Computed values

KBaAsO4 (space group Pnma) was studied in DFT (r2SCAN), where its formation energy equals -2.30 eV atom⁻¹.

Within r2SCAN+rVV10, Rb3BiU3Se8 (space group R-3m) is found to have a main component Vzz of the EFG tensor at Rb of -4.41 ×10²¹ V/m², an EFG asymmetry parameter η at the Rb site of 0.61, a modulus of the rubidium nuclear quadrupole coupling e²Qq/h of 14.2 MHz, a Rb NQR frequency ν_NQR (highest line) of 7.55 MHz, a main component Vzz of the EFG tensor at Bi of -14.3 ×10²¹ V/m² and an EFG asymmetry parameter η at the Bi site of 0.00.

Cs3Sc2US6 (space group C2/m) was studied in r2SCAN+rVV10, where its formation energy equals -1.92 eV atom⁻¹.

Y2Mn3FeSi4 (space group P-4m2) was studied in DFT (r2SCAN), where its magnetic polarization J equals 0.36 T and its degree of spin polarisation at the Fermi energy equals 28 %.